## RhPt$_{2}$Sn$_{2}$ in #164
DFT-LDA results
lowest zone-center optical phonon frequency (negative if imaginary): 45.59 cm-1

## ZnMnSi$_{2}$O$_{6}$ in #15
r2SCAN meta-GGA results
crystallographic density D$_{x}$: 3.93 g/cm^3
energy relative to the most stable decomposition products: 12 meV atom⁻¹
cohesive energy: 5.64 eV per atom

## Mg$_{3}$BiSb in #156
r2SCAN+rVV10 results
frequency of the highest phonon mode: 294 cm-1
highest zone-centre LO frequency: 250 cm-1
arithmetic mean of the phonon frequencies: 146 cm-1
T$_{D}$ derived from the average phonon frequency: 280 K
maximum phonon gap: 0 cm-1
ZPVE: 27.1 meV atom⁻¹

## RbHgRhCl$_{6}$ in #149
HSE06 hybrid DFT results
computed minimum direct energy gap: 3.62 eV
computed E$_{g}$^SOC: 3.57 eV
computed direct gap E$_{g}$,dir with spin-orbit coupling included: 3.59 eV

## CuInP2Se6 in P-31c
r2SCAN+rVV10 results
monolayer thickness t (top to bottom atomic plane): 3.39 angstrom
layer strain upon isolation from the bulk: 0.0 %
centre-to-centre layer separation in the crystal: 6.66 angstrom
distance of closest approach between atoms of different layers: 3.82 angstrom

## YAl$_{2}$Si$_{2}$ in #164, (10$\bar{1}$0)-oriented surface, half a layer of Y termination above AlSi
r2SCAN meta-GGA results
shift of the outer Y atoms toward the vacuum, relative to the slab midplane: -0.29 angstrom

## Ba$_{3}$Ag$_{2}$Sn$_{2}$ in #12
HSE06 hybrid DFT results
computed bandgap: 0.00 eV

## Hf2Si in Pnma
r2SCAN meta-GGA results
EFG tensor eigenvalue V$_{zz}$ for Si: 2.43 ×10²¹ V/m²
quadrupole asymmetry parameter for silicon: 0.08

## MoTaO4 in P-421m
DFT (PBEsol) results
average volume per atom: 11.3 Å3/atom

## SrAl$_{2}$SiO$_{3}$N$_{2}$ in #19
HSE06 hybrid DFT results
magnetic moment per atom: 0.00 μ_B/atom

## ordered Mg$_{0.25}$Cd$_{0.75}$Se$_{0.5}$Te$_{0.5}$ in #38, Bi$_{\mathrm{Se}}$, 1 of 8 replaced
DFT (PBEsol) results
net spin magnetisation per cell: 0.999 μB
maximum local spin moment: 0.250 μB

## Na$_{2}$Cl$_{3}$F$_{6}$ in #15
r2SCAN meta-GGA results
ΔE$_{f}$: -1.41 eV per atom